DFT results

formula  symmetry  method  remark  net magnetic moment [μB/formula unit]
Na$_{2}$OsTaO$_{6}$  C2/m, #12  DFT (r2SCAN)  -  0.00
Re3Ir11Al16  Cmmm  DFT (r2SCAN)  -  0.00
Ag$_{4}$MnO$_{3}$S  P1, #1  r2SCAN+rVV10  -  0.00
SrHfCl$_{6}$  Fddd, #70  DFT (PBE)  -  0.00
Pb$_{2}$EuSbO$_{6}$  R$\bar{3}$, #148  DFT (r2SCAN)  -  6.0
DyScS$_{3}$  Pnma, #62  r2SCANh  4f moments left out  0.00
MnS  P6$_{3}$/mmc, #194  HSEsol  -  0.00
Tl$_{2}$C$_{2}$O$_{4}$  P2$_{1}$/c, #14  r2SCAN+rVV10  -  0.00
Co$_{4}$NiAu  P4/mmm, #123  DFT (PBEsol)  another spin order may be lower  7.25
HgInGa$_{3}$As$_{4}$S  R3m, #160  r2SCAN+rVV10  -  0.00
Tl$_{3}$F$_{5}$  Pnma, #62  DFT (r2SCAN)  -  0.00
Co$_{5}$Cr$_{3}$O$_{16}$  Cm, #8  r2SCAN+U  -  3.00
Sc$_{2}$Si$_{2}$B  Immm, #71  DFT (r2SCAN)  -  0.00
Rh$_{5}$Pt$_{6}$In  Cmmm, #65  DFT (r2SCAN)  -  5.70
TiNbRuCo  P4mm  DFT (r2SCAN)  another spin order may be lower  1.78
LiZr2O2  R-3m  DFT (r2SCAN)  -  0.00